Calculated properties

At the r²SCAN level, Ag6Ga2Al in P-1 shows a gallium electric field gradient (Vzz) of 1.58 ×10²¹ V/m², an EFG asymmetry parameter η at the Ga site of 0.98, a magnitude of the Ga quadrupole coupling constant of 6.53 MHz, a highest NQR transition frequency for Ga of 3.75 MHz, an aluminum electric field gradient (Vzz) of 0.99 ×10²¹ V/m² and an EFG asymmetry parameter η at the Al site of 0.70.
According to r²SCAN, Sr2Zn3Ga4Ge in P-4m2 has a strontium electric field gradient (Vzz) of -2.26 ×10²¹ V/m², an EFG asymmetry parameter η at the Sr site of 0.89, a magnitude of the Sr quadrupole coupling constant of 16.7 MHz, a highest NQR transition frequency for Sr of 2.59 MHz, a germanium electric field gradient (Vzz) of -7.58 ×10²¹ V/m² and an EFG asymmetry parameter η at the Ge site of 0.00.
According to r²SCAN, LaPd4As2 in Cmmm has a lanthanum electric field gradient (Vzz) of -6.10 ×10²¹ V/m², an EFG asymmetry parameter η at the La site of 0.29, a magnitude of the La quadrupole coupling constant of 30.4 MHz, a highest NQR transition frequency for La of 6.45 MHz, an arsenic electric field gradient (Vzz) of 16.0 ×10²¹ V/m² and an EFG asymmetry parameter η at the As site of 0.13.
At the r2SCAN+U+rVV10 level, AgCrSnCl6 in P312 shows a tin electric field gradient (Vzz) of -0.60 ×10²¹ V/m², an EFG asymmetry parameter η at the Sn site of 0.00, a chlorine electric field gradient (Vzz) of 12.6 ×10²¹ V/m², an EFG asymmetry parameter η at the Cl site of 0.78, a magnitude of the Cl quadrupole coupling constant of 25.0 MHz and a highest NQR transition frequency for Cl of 13.7 MHz.